hexagonal Co2Ru3Nb [#187] by PBEsol+DMFT => Sommerfeld coefficient γ 44.274 mJ/(mol K²)
Sr2HoIrO6 [C2/m] by DFT (r2SCAN) => hull distance 0.0 meV/atom, total density of states (TDOS) at E_F 0.30 per eV per atom, γ_band 7.1 mJ/(mol K²), density 7.64 g/cm3, non-4f contribution to the total magnetic moment 2 μB per formula unit, formation energy with SOC -2.632 eV/atom
trigonal Be7BO7N [#156] by r2SCAN, harmonic => r2SCAN ratio of the top to the bottom of the first phonon gap (1 if gapless) 1, vibrational zero-point energy at the r²SCAN level 121.9 meV/atom, DFT (r2SCAN) vibrational entropy at T = 298 K 101 J/(mol K)
monoclinic GaSc2O4 [#12] by PET-MAD, harmonic, at constant volume, on a structure that the potential relaxed and DFT didn't => harmonic vibrational heat capacity at T = 298 K using a machine-learning force field (MLFF) 134.4 J/(mol K)
monoclinic LaCO [#12] by DFT (r2SCAN) => isochoric molar heat capacity at 50 K 11.4 J/(mol K), isochoric molar heat capacity at 100 K 31.8 J/(mol K), isochoric molar heat capacity at 200 K 54.0 J/(mol K), isochoric molar heat capacity at 298 K 61.8 J/(mol K), isochoric molar heat capacity at 600 K 69.3 J/(mol K), isochoric molar heat capacity at 1000 K 72.0 J/(mol K)
PtNi2Cu3 [Pm] by PBEsol+DMFT => Sommerfeld coefficient γ 18.210 mJ/(mol K²)
cubic CuNi3C [#221] by DFT (r2SCAN) => hull distance 120 meV/atom, cohesive energy 4.97 eV/atom, total density of states (TDOS) at E_F 0.56 per eV per atom, γ_band 6.60 mJ/(mol K²), density 8.18 g/cm3
pyrochlore Mo2Y2O7, under 10 GPa pressure by PBEsol+DMFT => Sommerfeld coefficient γ 86.70 mJ/(mol K²)
NiAu5In2 [Pmm2] by PBEsol+DMFT => Sommerfeld coefficient γ 10.632 mJ/(mol K²)
tetragonal Bi9La2Sr [#123] by r2SCAN+rVV10 => hull distance 27 meV/atom, cohesive energy 3.37 eV/atom, total density of states (TDOS) at E_F 0.55 per eV per atom, γ_band 15.5 mJ/(mol K²), density 10 g/cm3, formation energy with SOC -0.588 eV/atom
Mg2Ni3In2 [R3m] by DFT (r2SCAN) => hull distance 4 meV/atom, cohesive energy 3.37 eV/atom, total density of states (TDOS) at E_F 0.33 per eV per atom, γ_band 5.46 mJ/(mol K²), density 6.72 g/cm3
NiZn-based alloy with site fractions of 1/10 Co on the Ni sublattice and 5/10 Al on the Zn sublattice by DFT (r2SCAN) => excess volume relative to the pure elements -9.20 %, enthalpy of formation from the elements -0.4458 eV/atom, formation energy relative to competing phases 0.0058 eV/atom
tetragonal ZrLa4N5 [#79] by DFT (r2SCAN) => hull distance 19 meV/atom, cohesive energy 6.14 eV/atom, total density of states (TDOS) at E_F 0.21 per eV per atom, γ_band 4.9 mJ/(mol K²), density 6.91 g/cm3
monoclinic Ba6Te2Se3S [#12] by r2SCAN+rVV10 => isochoric molar heat capacity at 50 K 167 J/(mol K), isochoric molar heat capacity at 100 K 252 J/(mol K), isochoric molar heat capacity at 200 K 287 J/(mol K), isochoric molar heat capacity at 298 K 293 J/(mol K), isochoric molar heat capacity at 600 K 298 J/(mol K), isochoric molar heat capacity at 1000 K 299 J/(mol K)
amorphous Sb42Ge22Se36 by r2SCAN+rVV10 (remark: a learned potential made the glass) => vibrational entropy at 300 K 5.22 k_B per atom, vibrational zero-point energy 23.1 meV/atom
hexagonal dihafnium silicide (Hf2Si) [#194] by DFT (r2SCAN) => hull distance 299 meV/atom, cohesive energy 6.29 eV/atom, total density of states (TDOS) at E_F 0.26 per eV per atom, γ_band 1.83 mJ/(mol K²), density 11.71 g/cm3, formation energy with SOC -0.490 eV/atom [experiment: Hf2Si (Al2Cu type, I4/mcm): density = 11.49 g/cm³; Hf2Si (I4/mcm): formation enthalpy = -188.3 kJ/mol]
Zr2SiN4 [Fddd] by PET-MAD, harmonic, on a structure that the potential relaxed and DFT didn't => MLIP ratio of the top to the bottom of the first phonon gap (1 if gapless) 1, vibrational zero-point energy calculated with a machine learning force field 84.0 meV/atom, S_vib (298 K, MLIP) 102.9 J/(mol K)
cinnabar-type mercury selenide (HgSe) [#154] by r2SCAN+rVV10 => vib. entropy (50 K) 24.8 J/(mol K), vib. entropy (100 K) 48.6 J/(mol K), vib. entropy (200 K) 79.2 J/(mol K), vib. entropy (298 K) 98.2 J/(mol K), vib. entropy (600 K) 132.6 J/(mol K), vib. entropy (1000 K) 158.0 J/(mol K) [experiment: HgSe (F-43m): standard entropy = 100.9 J/(mol K) (298 K)]
Sc2Pd3In [P-3m1] by DFT (r2SCAN) => hull distance 3 meV/atom, cohesive energy 4.68 eV/atom, total density of states (TDOS) at E_F 0.55 per eV per atom, γ_band 7.74 mJ/(mol K²), density 8.25 g/cm3
orthorhombic Ag2EuBa [#31] by DFT (r2SCAN) => hull distance 15 meV/atom, cohesive energy 2.76 eV/atom, total density of states (TDOS) at E_F 0.65 per eV per atom, γ_band 6.08 mJ/(mol K²), density 6.48 g/cm3
Hf5Zn4In [P4/mmm] by DFT (r2SCAN) => cohesive energy 4.22 eV/atom, total density of states (TDOS) at E_F 0.40 per eV per atom, γ_band 9.4 mJ/(mol K²), density 11.45 g/cm3, formation energy with SOC -0.212 eV/atom
cubic germanium diarsenide (GeAs2) [#205] by PET-OMAD-S (machine-learned potential) => lowest Γ-point phonon frequency excluding acoustic modes (imaginary reported as negative) 74.60 cm-1, average linear CTE at 300 K 16.59 ×10⁻⁶ K⁻¹, average Grüneisen parameter at 300 K 1.661, heat capacity at constant pressure (300 K) 73.17 J/(mol K), S at 298.15 K 108.48 J/(mol K)
monoclinic Pt5La7 [#12] by DFT (r2SCAN) => hull distance 20 meV/atom, cohesive energy 5.74 eV/atom, total density of states (TDOS) at E_F 0.75 per eV per atom, γ_band 21.1 mJ/(mol K²), density 9.07 g/cm3, formation energy with SOC -1.049 eV/atom
Ti5TaOs4 [P4/mmm] by DFT (r2SCAN) => hull distance 16 meV/atom, cohesive energy 7.03 eV/atom, total density of states (TDOS) at E_F 0.45 per eV per atom, γ_band 10.5 mJ/(mol K²), density 12.94 g/cm3, formation energy with SOC -0.635 eV/atom